CsPbInCl6 (space group P312)
functional: HSE06
theoretical Eg (direct): 4.794 eV